| compound | symmetry | method | unit cell volume [Å³] | number of formula units Z |
|---|---|---|---|---|
| W$_{2}$CuAl | #47 | PBEsol | 57.57 | 1 |